C26H28CoN6O8 (P-1)
functional: r2SCAN+rVV10
mean Bader basin volume (N): 16.5 Å³
mean Bader basin volume (H): 4.5 Å³
mean Bader basin volume (Co): 9.1 Å³
mean Bader basin volume (C): 10.2 Å³
mean Bader basin volume (O): 17.1 Å³

Ga1 Ge5 Hf1 Mn6 (No. 183)
functional: r2SCAN
mean Bader basin volume (Hf): 14.1 Å³
mean Bader basin volume (Mn): 11.5 Å³
mean Bader basin volume (Ga): 15.5 Å³
mean Bader basin volume (Ge): 16.9 Å³

La4 Rh2 Ru1 (No. 12)
functional: r2SCAN
mean Bader basin volume (La): 24.2 Å³
mean Bader basin volume (Ru): 27.2 Å³
mean Bader basin volume (Rh): 27.9 Å³

Mn1 Rh4 Sn2 (No. 166)
functional: r2SCAN
mean Bader basin volume (Mn): 10.2 Å³
mean Bader basin volume (Rh): 18.7 Å³
mean Bader basin volume (Sn): 15.7 Å³

BaAuInGe2 (I4mm)
functional: r2SCAN
mean Bader basin volume (Ba): 26.8 Å³
mean Bader basin volume (Au): 26.7 Å³
mean Bader basin volume (In): 24.1 Å³
mean Bader basin volume (Ge): 22.8 Å³

Ag5 Ba2 S6 Y1 (No. 12)
functional: r2SCAN
mean Bader basin volume (Ag): 20.0 Å³
mean Bader basin volume (Ba): 26.0 Å³
mean Bader basin volume (Y): 14.8 Å³
mean Bader basin volume (S): 26.5 Å³

La2NiPt3In2 (P3m1)
functional: r2SCAN
mean Bader basin volume (La): 21.4 Å³
mean Bader basin volume (Ni): 16.5 Å³
mean Bader basin volume (Pt): 25.0 Å³
mean Bader basin volume (In): 20.0 Å³

C1 In2 Ti6 (No. 225)
functional: r2SCAN
mean Bader basin volume (Ti): 13.3 Å³
mean Bader basin volume (In): 27.9 Å³
mean Bader basin volume (C): 14.2 Å³

Lu2Fe2O7 (Fd-3m)
functional: r2SCAN+U
mean Bader basin volume (Lu): 11.5 Å³
mean Bader basin volume (Fe): 7.0 Å³
mean Bader basin volume (O): 12.1 Å³

Pd1 Rh5 Ta6 (No. 71)
functional: r2SCAN
mean Bader basin volume (Ta): 13.9 Å³
mean Bader basin volume (Rh): 17.4 Å³
mean Bader basin volume (Pd): 17.2 Å³

Al7 Te10 (No. 155)
functional: r2SCAN+rVV10
mean Bader basin volume (Al): 8.9 Å³
mean Bader basin volume (Te): 47.9 Å³

Au3 Ba1 Sr1 (No. 63)
functional: r2SCAN
mean Bader basin volume (Ba): 26.8 Å³
mean Bader basin volume (Sr): 20.6 Å³
mean Bader basin volume (Au): 32.5 Å³

Ca1 S3 Sr2 (No. 71)
functional: r2SCAN+rVV10
mean Bader basin volume (Sr): 18.4 Å³
mean Bader basin volume (Ca): 13.9 Å³
mean Bader basin volume (S): 34.6 Å³

Cr1 Se1 Te1 (No. 11)
functional: r2SCAN+rVV10
mean Bader basin volume (Cr): 11.0 Å³
mean Bader basin volume (Te): 31.4 Å³
mean Bader basin volume (Se): 27.3 Å³

BaMgAg2 (Pmmn)
functional: r2SCAN
mean Bader basin volume (Ba): 32.2 Å³
mean Bader basin volume (Mg): 12.6 Å³
mean Bader basin volume (Ag): 35.1 Å³

La1 Pd8 (No. 139)
functional: r2SCAN
mean Bader basin volume (La): 17.4 Å³
mean Bader basin volume (Pd): 16.4 Å³

Au1 Ga2 La3 (No. 123)
functional: r2SCAN
mean Bader basin volume (La): 24.1 Å³
mean Bader basin volume (Au): 30.6 Å³
mean Bader basin volume (Ga): 29.1 Å³

Au2 Sb1 (No. 63)
functional: r2SCAN
mean Bader basin volume (Au): 22.3 Å³
mean Bader basin volume (Sb): 21.4 Å³

Ce1 F6 Sr1 (No. 225)
functional: r2SCAN
mean Bader basin volume (Sr): 17.9 Å³
mean Bader basin volume (Ce): 15.9 Å³
mean Bader basin volume (F): 18.7 Å³

Ba2 Pd4 Pt1 Sn3 (No. 115)
functional: r2SCAN
mean Bader basin volume (Ba): 25.5 Å³
mean Bader basin volume (Pd): 22.7 Å³
mean Bader basin volume (Pt): 24.8 Å³
mean Bader basin volume (Sn): 23.1 Å³

BaIr2O6 (R3)
functional: r2SCAN
mean Bader basin volume (Ba): 25.2 Å³
mean Bader basin volume (Ir): 11.3 Å³
mean Bader basin volume (O): 13.3 Å³

Hf2 Ir1 Mn1 (No. 123)
functional: r2SCAN
mean Bader basin volume (Hf): 13.1 Å³
mean Bader basin volume (Mn): 16.1 Å³
mean Bader basin volume (Ir): 23.7 Å³

Mg2 Pt9 Sn1 (No. 123)
functional: r2SCAN
mean Bader basin volume (Mg): 4.9 Å³
mean Bader basin volume (Pt): 18.1 Å³
mean Bader basin volume (Sn): 13.4 Å³

Ge1 Ni1 O6 Sb1 (No. 163)
functional: r2SCAN+U
mean Bader basin volume (Ni): 9.0 Å³
mean Bader basin volume (Ge): 6.1 Å³
mean Bader basin volume (Sb): 9.0 Å³
mean Bader basin volume (O): 11.8 Å³